Simulation summary

crystal & space group & system & measured & theory & remark & result \\
\hline
LuCo2Zn4 & I4/mmm & double counting: fixed, bands: r2scan, kelvin: 600 & - & r²SCAN+DMFT at 600 K with a fixed double counting, paramagnetic & - & PM-state E$_{gap}$ (DMFT) 0.0 eV; largest screened local moment along one axis from paramagnetic DMFT 0.59 Bohr magnetons; largest equal-time local moment ⟨m_z²⟩^(1/2) from dynamical mean-field theory (DMFT) 1.45 Bohr magnetons \\
NiFe$_2$Se$_3$ & #167 & - & - & PBEsol+DMFT at 600 K with a fixed double counting, paramagnetic & - & PM-state E$_{gap}$ (DMFT) 0.0 eV; instantaneous local moment (DFT+DMFT) 2.94 Bohr magnetons; long-time local moment from DMFT 2.70 Bohr magnetons \\
Y$_2$Fe$_2$GaGe$_2$Si & #38 & double counting: fixed, bands: r2scan, kelvin: 600 & - & r²SCAN+DMFT at 600 K with a fixed double counting, paramagnetic & - & PM-state E$_{gap}$ (DMFT) 0.0 eV; largest screened local moment along one axis from paramagnetic DMFT 1.13 Bohr magnetons; largest equal-time local moment ⟨m_z²⟩^(1/2) from dynamical mean-field theory (DMFT) 2.02 Bohr magnetons \\
Mn$_3$C$_2$N & #187 & double counting: fixed, bands: pbesol, kelvin: 600 & - & PBEsol+DMFT at 600 K with a fixed double counting, paramagnetic & - & PM-state E$_{gap}$ (DMFT) 0.0 eV; m*/m$_{DFT}$ from DMFT 1.52; DMFT electronic specific heat coefficient per formula unit 11.4 mJ/(mol K²); largest screened local moment along one axis from paramagnetic DMFT 0.45 Bohr magnetons; largest equal-time local moment ⟨m_z²⟩^(1/2) from dynamical mean-field theory (DMFT) 2.05 Bohr magnetons \\
G-phase Ta$_6$Co$_{16}$Ge$_7$ & - & - & - & r²SCAN+DMFT at 600 K with a fixed double counting, paramagnetic & - & PM-state E$_{gap}$ (DMFT) 0.0 eV; m*/m$_{DFT}$ from DMFT 1.38; DMFT electronic specific heat coefficient per formula unit 93.4 mJ/(mol K²); instantaneous local moment (DFT+DMFT) 1.397 Bohr magnetons; long-time local moment from DMFT 0.21 Bohr magnetons \\
Fe$_4$Ni$_3$ & #2 & - & - & PBEsol+DMFT at 600 K with a fixed double counting, paramagnetic & - & PM-state E$_{gap}$ (DMFT) 0.0 eV; largest equal-time local moment ⟨m_z²⟩^(1/2) from dynamical mean-field theory (DMFT) 2.52 Bohr magnetons; largest screened local moment along one axis from paramagnetic DMFT 2.10 Bohr magnetons \\
YMn4Al8 & I4/mmm & - & - & PBEsol+DMFT at 600 K with a fixed double counting, paramagnetic & - & PM-state E$_{gap}$ (DMFT) 0.0 eV; m*/m$_{DFT}$ from DMFT 3.45; DMFT electronic specific heat coefficient per formula unit 76.6 mJ/(mol K²); largest equal-time local moment ⟨m_z²⟩^(1/2) from dynamical mean-field theory (DMFT) 2.58 Bohr magnetons; largest screened local moment along one axis from paramagnetic DMFT 1.84 Bohr magnetons \\
Cr$_3$TeSe$_2$ & #63 & double counting: following, bands: pbesol, kelvin: 600 & - & PBEsol+DMFT at 600 K, paramagnetic & - & PM-state E$_{gap}$ (DMFT) 0.0 eV; largest screened local moment along one axis from paramagnetic DMFT 4.24 Bohr magnetons; largest equal-time local moment ⟨m_z²⟩^(1/2) from dynamical mean-field theory (DMFT) 4.34 Bohr magnetons \\
SrCa$_2$LaLuFe$_2$Nb$_2$As$_2$N$_6$S & #107 & double counting: fixed, bands: r2scan, kelvin: 600 & - & r²SCAN+DMFT at 600 K with a fixed double counting, paramagnetic & - & PM-state E$_{gap}$ (DMFT) 0.0 eV; largest screened local moment along one axis from paramagnetic DMFT 0.93 Bohr magnetons; largest equal-time local moment ⟨m_z²⟩^(1/2) from dynamical mean-field theory (DMFT) 2.06 Bohr magnetons \\
Ca2Fe2As3P & Pm & double counting: fixed, bands: pbesol, kelvin: 600 & - & PBEsol+DMFT at 600 K with a fixed double counting, paramagnetic & - & PM-state E$_{gap}$ (DMFT) 0.0 eV; m*/m$_{DFT}$ from DMFT 1.97; DMFT electronic specific heat coefficient per formula unit 21.4 mJ/(mol K²); largest screened local moment along one axis from paramagnetic DMFT 0.88 Bohr magnetons; largest equal-time local moment ⟨m_z²⟩^(1/2) from dynamical mean-field theory (DMFT) 2.02 Bohr magnetons \\
Zr2Mn3Si & P63/mmc & double counting: fixed, bands: r2scan, kelvin: 600 & - & r²SCAN+DMFT at 600 K with a fixed double counting, paramagnetic & - & PM-state E$_{gap}$ (DMFT) 0.0 eV; long-time local moment from DMFT 1.24 Bohr magnetons; instantaneous local moment (DFT+DMFT) 2.39 Bohr magnetons \\
Pr2Mn2Co15 & R-3m & - & - & PBEsol+DMFT at 600 K with a fixed double counting, paramagnetic & 4f levels left out; 4f moments left out & PM-state E$_{gap}$ (DMFT) 0.0 eV; largest equal-time local moment ⟨m_z²⟩^(1/2) from dynamical mean-field theory (DMFT) 3.54 Bohr magnetons; largest screened local moment along one axis from paramagnetic DMFT 3.33 Bohr magnetons \\
ScVGe & #139 & double counting: fixed, bands: r2scan, kelvin: 600 & - & r²SCAN+DMFT at 600 K with a fixed double counting, paramagnetic & - & PM-state E$_{gap}$ (DMFT) 0.0 eV; m*/m$_{DFT}$ from DMFT 1.30; DMFT electronic specific heat coefficient per formula unit 9.6 mJ/(mol K²); largest screened local moment along one axis from paramagnetic DMFT 0.50 Bohr magnetons; largest equal-time local moment ⟨m_z²⟩^(1/2) from dynamical mean-field theory (DMFT) 1.91 Bohr magnetons \\
FePd$_2$Al$_3$ & #123 & double counting: fixed, bands: r2scan, kelvin: 600 & - & r²SCAN+DMFT at 600 K with a fixed double counting, paramagnetic & - & PM-state E$_{gap}$ (DMFT) 0.0 eV; m*/m$_{DFT}$ from DMFT 1.27; DMFT electronic specific heat coefficient per formula unit 8.3 mJ/(mol K²); largest screened local moment along one axis from paramagnetic DMFT 0.26 Bohr magnetons; largest equal-time local moment ⟨m_z²⟩^(1/2) from dynamical mean-field theory (DMFT) 1.58 Bohr magnetons \\
Co$_3$Al$_3$Si$_4$ & #229 & - & - & r²SCAN+DMFT at 600 K with a fixed double counting, paramagnetic & - & PM-state E$_{gap}$ (DMFT) 0.0 eV; m*/m$_{DFT}$ from DMFT 1.09; largest screened local moment along one axis from paramagnetic DMFT 0.00 Bohr magnetons \\
VCo$_8$Al$_7$ & #221 & double counting: fixed, bands: r2scan, kelvin: 600 & - & r²SCAN+DMFT at 600 K with a fixed double counting, paramagnetic & - & PM-state E$_{gap}$ (DMFT) 0.0 eV; m*/m$_{DFT}$ from DMFT 1.46; DMFT electronic specific heat coefficient per formula unit 46.0 mJ/(mol K²); largest screened local moment along one axis from paramagnetic DMFT 0.21 Bohr magnetons; largest equal-time local moment ⟨m_z²⟩^(1/2) from dynamical mean-field theory (DMFT) 1.75 Bohr magnetons \\
V2FeAl & F-43m & j: 0.45, double counting: fixed, bands: r2scan, kelvin: 600 & - & r²SCAN+DMFT at 600 K with J = 0.45 eV and a fixed double counting, paramagnetic & - & PM-state E$_{gap}$ (DMFT) 0.0 eV; largest screened local moment along one axis from paramagnetic DMFT 0.95 Bohr magnetons; largest equal-time local moment ⟨m_z²⟩^(1/2) from dynamical mean-field theory (DMFT) 1.98 Bohr magnetons \\
Co$_4$GeSi & #156 & double counting: fixed, bands: pbesol, kelvin: 600 & - & PBEsol+DMFT at 600 K with a fixed double counting, paramagnetic & - & PM-state E$_{gap}$ (DMFT) 0.0 eV; m*/m$_{DFT}$ from DMFT 3.34; DMFT electronic specific heat coefficient per formula unit 126.6 mJ/(mol K²); largest screened local moment along one axis from paramagnetic DMFT 1.27 Bohr magnetons; largest equal-time local moment ⟨m_z²⟩^(1/2) from dynamical mean-field theory (DMFT) 1.69 Bohr magnetons \\
Mn2NbSi & Fm-3m & u: 8.4, j: 1.03, double counting: fixed, bands: r2scan, kelvin: 600 & - & r²SCAN+DMFT at 600 K with U = 8.4 eV, J = 1.03 eV and a fixed double counting, paramagnetic & - & PM-state E$_{gap}$ (DMFT) 0.0 eV; largest screened local moment along one axis from paramagnetic DMFT 0.71 Bohr magnetons; largest equal-time local moment ⟨m_z²⟩^(1/2) from dynamical mean-field theory (DMFT) 2.08 Bohr magnetons \\
pyrite-type NiAs$_2$ & - & - & NiAs2 (β, rammelsbergite, marcasite type, Pnnm): band gap = 0.05 eV (ceramic, thermal gap, approximate, from data at 400-500 K, resistivity vs temperature) & PBEsol+DMFT at 600 K with a fixed double counting, paramagnetic & - & PM-state E$_{gap}$ (DMFT) 0.0 eV; m*/m$_{DFT}$ from DMFT 1.07; DMFT electronic specific heat coefficient per formula unit 2.0 mJ/(mol K²); largest equal-time local moment ⟨m_z²⟩^(1/2) from dynamical mean-field theory (DMFT) 1.04 Bohr magnetons; largest screened local moment along one axis from paramagnetic DMFT 0.02 Bohr magnetons \\
Co$_3$Rh$_5$ & #115 & double counting: fixed, bands: r2scan, kelvin: 600 & - & r²SCAN+DMFT at 600 K with a fixed double counting, paramagnetic & - & PM-state E$_{gap}$ (DMFT) 0.0 eV \\
Ca5LaCo6N6 & P21/m & - & - & r²SCAN+DMFT at 600 K with a fixed double counting, paramagnetic & - & PM-state E$_{gap}$ (DMFT) 0.0 eV; largest equal-time local moment ⟨m_z²⟩^(1/2) from dynamical mean-field theory (DMFT) 1.67 Bohr magnetons; largest screened local moment along one axis from paramagnetic DMFT 1.08 Bohr magnetons \\
Li2Ti3VN6 & C2/m & double counting: following, kelvin: 600 & - & PBEsol+DMFT at 600 K, paramagnetic & - & PM-state E$_{gap}$ (DMFT) 0.0 eV; m*/m$_{DFT}$ from DMFT 1.20; DMFT electronic specific heat coefficient per formula unit 7.5 mJ/(mol K²); largest screened local moment along one axis from paramagnetic DMFT 0.20 Bohr magnetons; largest equal-time local moment ⟨m_z²⟩^(1/2) from dynamical mean-field theory (DMFT) 1.62 Bohr magnetons \\
LaTi2Ir2 & I4/mmm & u: 4.4, double counting: fixed, bands: pbesol, kelvin: 600 & - & PBEsol+DMFT at 600 K with U = 4.4 eV and a fixed double counting, paramagnetic & - & PM-state E$_{gap}$ (DMFT) 0.0 eV; m*/m$_{DFT}$ from DMFT 1.12; DMFT electronic specific heat coefficient per formula unit 13.6 mJ/(mol K²); largest screened local moment along one axis from paramagnetic DMFT 0.14 Bohr magnetons; largest equal-time local moment ⟨m_z²⟩^(1/2) from dynamical mean-field theory (DMFT) 1.584 Bohr magnetons \\
NiAs-type FeSb & #194 & - & - & PBEsol+DMFT at 600 K with a fixed double counting, paramagnetic & - & PM-state E$_{gap}$ (DMFT) 0.0 eV; m*/m$_{DFT}$ from DMFT 2.68; DMFT electronic specific heat coefficient per formula unit 19.1 mJ/(mol K²); largest equal-time local moment ⟨m_z²⟩^(1/2) from dynamical mean-field theory (DMFT) 2.09 Bohr magnetons; largest screened local moment along one axis from paramagnetic DMFT 1.28 Bohr magnetons \\
CrFe$_3$NiAl$_5$ & #99 & double counting: fixed, bands: r2scan, kelvin: 600 & - & r²SCAN+DMFT at 600 K with a fixed double counting, paramagnetic & - & PM-state E$_{gap}$ (DMFT) 0.0 eV; largest screened local moment along one axis from paramagnetic DMFT 2.98 Bohr magnetons; largest equal-time local moment ⟨m_z²⟩^(1/2) from dynamical mean-field theory (DMFT) 3.33 Bohr magnetons \\